r2SCAN predicts that ordered Hf₀.₅Ti₀.₅RhBi in Pm has a convex hull distance ΔE_hull of 6 meV/atom, an atomization energy per atom of 5.08 eV per atom, a ρ of 11.25 g/cc and a heat of formation with spin-orbit effects included of -0.615 eV per atom.
r²SCAN+U predicts that V₂SiO₅ in Fddd has a convex hull distance ΔE_hull of 0.0 meV/atom and a ρ of 3.88 g/cc.
r²SCAN+rVV10 gives BaYAuTe₃ in Cmcm a convex hull distance ΔE_hull of 0.0 meV/atom, an atomization energy per atom of 4.44 eV per atom, a ρ of 7.06 g/cc and a heat of formation with spin-orbit effects included of -1.443 eV per atom.
r²SCAN+rVV10 gives Sr₅As₂OS in P4/mmm a convex hull distance ΔE_hull of 66 meV/atom, an atomization energy per atom of 4.37 eV per atom and a ρ of 4.21 g/cc.
r2SCAN predicts that RbLiPuO3 in P21/m has a convex hull distance ΔE_hull of 19 meV/atom, an atomization energy per atom of 4.97 eV per atom, a ρ of 6.31 g/cc and a heat of formation with spin-orbit effects included of -2.644 eV per atom.
r²SCAN+U+rVV10 predicts that K₂MnSnBr₆ in R3̄ has a convex hull distance ΔE_hull of 45 meV/atom, a ρ of 3.75 g/cc and a heat of formation with spin-orbit effects included of -1.390 eV per atom.
r²SCAN+U gives Cs2KVOF5 in I4mm a convex hull distance ΔE_hull of 0.0 meV/atom and a ρ of 4.24 g/cc.
r2SCAN predicts that beta-lithium iodate has a convex hull distance ΔE_hull of 0.0 meV/atom, an atomization energy per atom of 3.27 eV per atom, a ρ of 4.12 g/cc and a heat of formation with spin-orbit effects included of -0.988 eV per atom. As measured, LiIO3 (P63) has a formation enthalpy of -120.31 kcal/mol (298 K). As measured, LiIO3 (hexagonal, P63) has a density of 4.487 g/cm³.
r²SCAN+U predicts that Li₂CdPuCl₈ in P2/m has a convex hull distance ΔE_hull of 32 meV/atom and a ρ of 3.65 g/cc.
r²SCAN+rVV10 gives ordered CsSr₀.₅Ca₀.₅Bi in P4̄m2 a convex hull distance ΔE_hull of 8 meV/atom, an atomization energy per atom of 2.71 eV per atom, a ρ of 4.80 g/cc and a heat of formation with spin-orbit effects included of -0.891 eV per atom.
r²SCAN+rVV10 gives Cs₂PaAt₆ in Fm3̄m a convex hull distance ΔE_hull of 0.0 meV/atom, a ρ of 6.50 g/cc and a heat of formation with spin-orbit effects included of -1.146 eV per atom.
r2SCAN gives Ag3BiSb2S6 in P-1 a convex hull distance ΔE_hull of 7 meV/atom, an atomization energy per atom of 3.09 eV per atom, a ρ of 5.75 g/cc and a heat of formation with spin-orbit effects included of -0.248 eV per atom.
r2SCAN gives Ca3GaN3 in Cmcm a convex hull distance ΔE_hull of 41 meV/atom, an atomization energy per atom of 4.27 eV per atom and a ρ of 3.47 g/cc.
r2SCAN gives Li2CaTa2O7 in I4/mmm a convex hull distance ΔE_hull of 31 meV/atom, an atomization energy per atom of 6.44 eV per atom, a ρ of 6.27 g/cc and a heat of formation with spin-orbit effects included of -3.014 eV per atom.
r²SCAN+U predicts that MgV2O4 in C2/c has a convex hull distance ΔE_hull of 64 meV/atom and a ρ of 4.25 g/cc. Measurements on MgV2O4 (magnesiocoulsonite, Fd-3m) find a density of 4.31 g/cm³.
r2SCAN predicts that Na3P11 in Pbcn has a convex hull distance ΔE_hull of 0.0 meV/atom, an atomization energy per atom of 3.21 eV per atom and a ρ of 2.12 g/cc.
r2SCAN predicts that LiAgGa₂Se₄ in I4̄ has a convex hull distance ΔE_hull of 0.0 meV/atom, an atomization energy per atom of 3.33 eV per atom and a ρ of 4.91 g/cc.
r²SCAN+rVV10 predicts that C₁₂H₁₁Cl₂HgNO₃ in P1̄ has a convex hull distance ΔE_hull of 239 meV/atom, an atomization energy per atom of 4.78 eV per atom, a ρ of 2.54 g/cc and a heat of formation with spin-orbit effects included of -0.282 eV per atom.
r2SCAN gives CaCeN₂ in I4₁/amd a convex hull distance ΔE_hull of 0.0 meV/atom, an atomization energy per atom of 5.43 eV per atom and a ρ of 5.53 g/cc.
r2SCAN predicts that Ag₂Cr₂GeS₆ in C2/m has a convex hull distance ΔE_hull of 38 meV/atom, an atomization energy per atom of 3.73 eV per atom and a ρ of 4.26 g/cc.
r²SCAN+rVV10 gives In₂SiSe₃ in P1̄ a convex hull distance ΔE_hull of 149 meV/atom, an atomization energy per atom of 3.47 eV per atom and a ρ of 4.96 g/cc.
r²SCAN+rVV10 gives NaTlPbCl6 in P-31c a convex hull distance ΔE_hull of 32 meV/atom, an atomization energy per atom of 2.96 eV per atom, a ρ of 4.29 g/cc and a heat of formation with spin-orbit effects included of -1.306 eV per atom.
r2SCAN predicts that ordered Sr₂MgW₀.₈Mo₀.₂O₆ in P1̄ has a convex hull distance ΔE_hull of 0.0 meV/atom, an atomization energy per atom of 5.98 eV per atom, a ρ of 6.21 g/cc and a heat of formation with spin-orbit effects included of -2.990 eV per atom.
r²SCAN+rVV10 predicts that (NH₄)₄(UO₂)₂(C₂O₄)₃(SCN)₂·2H₂O in P1̄ has a convex hull distance ΔE_hull of 74 meV/atom, an atomization energy per atom of 4.79 eV per atom, a ρ of 2.93 g/cc and a heat of formation with spin-orbit effects included of -1.100 eV per atom.